First-principles data

crystal  space group  method  result
Nb1 Rh1 Ru1 Sn1  I4̄m2  r2SCAN meta-GGA  Nb-site Vzz -1.90 ×10²¹ V/m²; EFG asymmetry (Nb) 0.00; Nb quadrupolar coupling constant CQ (absolute value) 14.7 MHz; highest ν_NQR(Nb) 2.45 MHz; Ru-site Vzz -2.99 ×10²¹ V/m²; EFG asymmetry (Ru) 0.00
Ac1 Np2 O7 Rb2  P2₁  r²SCAN+U  Ac-site Vzz 32.2 ×10²¹ V/m²; EFG asymmetry (Ac) 0.12